First-principles data

According to r²SCAN+U, the barium indium titanium fluoride BaIn2TiF8 (P2/m) has a unit cell volume (Z = 1) of 220.6 Å³.

According to SevenNet-0 (machine-learned potential), BaCaOS (P6_3mc) has a volume of the unit cell (8 atoms) of 211.7 Å³.